Calculated properties

With PBEsol+DMFT, we obtain for NiAsO4 (space group I41md) a Sommerfeld constant of 26.478 mJ/(mol K²).
With DFT-r2SCAN, we obtain for TaRh2Cu (space group Fm-3m) a ΔE_hull of 0.0 meV atom⁻¹, an E_coh of 6.18 eV atom⁻¹, a Fermi-level density of states of 0.23 per eV per atom, an unrenormalized Sommerfeld coefficient γ0 of 2.20 mJ/(mol K²), a mass density of 13.21 g/cm^3 and an E_form (SOC) of -0.498 eV atom⁻¹.